DFT results

| Crystal | Symmetry | Functional | Volume of the conventional unit cell (Z = 1) [Å³] |
|---|---|---|---|
| LaHg2 | P6/mmm, #191 | GGA-PBE | 81.06 |